Computed values

FeLaF₆ in R-3
functional: r2SCAN+U
density ρ: 5.37 g/cm³
energy relative to competing phases: 70 meV/atom

amorphous Ti₀.₈₈Al₀.₁₂Ox
functional: r2SCAN+rVV10
remark: a learned potential made the glass
density ρ: 3.82 g/cm³